DFT results

formula & space group & method & result \\
\hline
Zn$_2$Sc$_2$C$_5$N$_{10}$ & #2 & r2SCAN+D4 & unit-cell volume (Z = 1) 225.5 Å³; volume per atom 11.87 Å³ \\
ZnAgZrC$_2$ & #119 & PET-OMAD-S (machine-learned potential) & unit-cell volume (Z = 2) 183.1 Å³ \\
InSr$_3$O & #221 & DFT (r2SCAN) & unit-cell volume 140.8 Å³; number of atoms in the cell 5; volume per atom 28.16 Å³ \\
HfSrS$_3$ & #12 & r2SCAN+rVV10 & unit-cell volume (Z = 4) 482.8 Å³; volume per atom 24.14 Å³ \\
Zn$_3$Be$_2$S$_2$Te$_3$ & #160 & DFT (r2SCAN) & unit-cell volume (hexagonal axes, Z = 3) 680.9 Å³ \\
Rh$_4$RuV & #10 & vdW-DF-cx & unit-cell volume 81.10 Å³; number of formula units Z 1 \\
CrSc$_2$ZnO$_6$ & #2 & r2SCAN+U & unit-cell volume 222.4 Å³; number of formula units Z 2 \\
TaSrO$_3$ & #127 & hybrid DFT (HSE06) & unit-cell volume 130.1 Å³; number of atoms in the cell 10; volume per atom 13.01 Å³ \\
SrLa3Te4 & Cmmm & DFT (PBEsol) & unit-cell volume 531.4 Å³; number of formula units Z 2 \\
ZrNi2Si2 & I4/mmm & hybrid DFT (HSE06) & unit-cell volume (Z = 2) 135.0 Å³ \\
Co$_2$SiGe & #4 & hybrid DFT (HSE06) & unit-cell volume 88.70 Å³; number of formula units Z 2 \\
Ag$_6$Si & #123 & PET-OMat-S (machine-learned potential) & unit-cell volume (Z = 1) 127.4 Å³ \\
C14 V$_2$Zr & - & SevenNet-l3i5 (machine-learned potential) & unit-cell volume (12 atoms) 200.2 Å³ \\
Pd$_8$Sc$_3$Ca & #160 & DFT (r2SCAN) & unit-cell volume (hexagonal axes, Z = 3) 632.5 Å³; volume per atom 17.57 Å³ \\
WVB$_3$ & #63 & DFT (PBE) & unit-cell volume (20 atoms) 179.0 Å³; volume per atom 8.950 Å³ \\
NbTaMg$_4$N$_6$ & #5 & hybrid DFT (HSE06) & unit-cell volume 292.7 Å³; number of formula units Z 2 \\